amorphous Al2O3, La on Al's site
functional: HSE06
remark: this method failed its lab check; a learned potential made the glass; often metastable; the carrier often lies away from the defect
standard deviation of the (0/-1) trap level above E_V among sites: 0.50 eV

amorphous N57.14Si42.86, point defect Ni_i
functional: HSE06
remark: this method failed its lab check in oxides; a learned potential made the glass
standard deviation of the (+2/+1) trap level above E_V among sites: 0.37 eV
standard deviation of the (+1/0) trap level above E_V among sites: 0.28 eV

amorphous TeO2, interstitial F
functional: HSE06
remark: this method failed its lab check; a learned potential made the glass
standard deviation of the (0/-1) trap level above E_V among sites: 0.12 eV

amorphous Ta28.57O71.43 (at.%), point defect P_Ta
functional: HSE06
remark: this method failed its lab check; a learned potential made the glass
standard deviation of the (0/-2) trap level above E_V among sites: 0.22 eV

amorphous La2O3, interstitial Pt
functional: HSE06
remark: this method failed its lab check; a learned potential made the glass
standard deviation of the (+4/+3) trap level above E_V among sites: 0.60 eV
standard deviation of the (+3/+2) trap level above E_V among sites: 0.24 eV
standard deviation of the (+2/+1) trap level above E_V among sites: 0.39 eV
standard deviation of the (+1/0) trap level above E_V among sites: 0.21 eV
standard deviation of the (0/-1) trap level above E_V among sites: 0.28 eV
standard deviation of the (+4/+2) trap level above E_V among sites: 0.34 eV

amorphous Al50N50 (at.%), point defect Ti_i
functional: HSE06
remark: this method failed its lab check in oxides; a learned potential made the glass
standard deviation of the (+3/+2) trap level above E_V among sites: 0.35 eV
standard deviation of the (+2/+1) trap level above E_V among sites: 0.41 eV
standard deviation of the (+1/0) trap level above E_V among sites: 0.29 eV
standard deviation of the (+2/0) trap level above E_V among sites: 0.25 eV

amorphous Al25Hf12.5O62.5 (at.%), point defect La_Hf
functional: HSE06
remark: this method failed its lab check; a learned potential made the glass
standard deviation of the (0/-1) trap level above E_V among sites: 0.44 eV

amorphous Y2O3, interstitial H
functional: HSE06
remark: this method failed its lab check; a learned potential made the glass
standard deviation of the (+1/0) trap level above E_V among sites: 0.37 eV
standard deviation of the (0/-1) trap level above E_V among sites: 0.26 eV
standard deviation of the (+1/-1) trap level above E_V among sites: 0.20 eV

amorphous HfO2, Tl on Hf's site
functional: HSE06
remark: this method failed its lab check; a learned potential made the glass
standard deviation of the (-1/-2) trap level above E_V among sites: 0.30 eV
standard deviation of the (-2/-3) trap level above E_V among sites: 0.58 eV
standard deviation of the (-1/-3) trap level above E_V among sites: 0.41 eV

amorphous InGaZnO4, O vacancy
functional: HSE06
remark: this method failed its lab check; a learned potential made the glass; often metastable
standard deviation of the (+2/0) trap level above E_V among sites: 0.26 eV

amorphous Zr16.67Si16.67O66.67 (at.%), point defect Cu_i
functional: HSE06
remark: this method failed its lab check; a learned potential made the glass
standard deviation of the (+2/+1) trap level above E_V among sites: 0.39 eV
standard deviation of the (+1/0) trap level above E_V among sites: 0.18 eV
standard deviation of the (0/-1) trap level above E_V among sites: 0.23 eV
standard deviation of the (+1/-1) trap level above E_V among sites: 0.17 eV

amorphous Si40N40O20 (at.%), point defect H_i
functional: HSE06
remark: this method failed its lab check in oxides; a learned potential made the glass
standard deviation of the (0/-1) trap level above E_V among sites: 0.89 eV
standard deviation of the (+1/-1) trap level above E_V among sites: 0.58 eV

amorphous SnO2, Si on Sn's site
functional: HSE06
remark: this method failed its lab check; a learned potential made the glass; only 2 of 6 sites gave a value
standard deviation of the (0/-2) trap level above E_V among sites: 0.20 eV

amorphous Ti33.33O66.67 (at.%), point defect Ag_i
functional: HSE06
remark: this method failed its lab check; a learned potential made the glass
standard deviation of the (+2/+1) trap level above E_V among sites: 0.18 eV